First-principles data

When HfPt2S10Ta2 (C2/m) (-1.5% isotropic strain within the (100) plane) is calculated with r²SCAN+D3(BJ), the largest Pt–ligand distance in the first coordination shell is 2.413 Å and the strain perpendicular to the (100) plane is 1.744 %.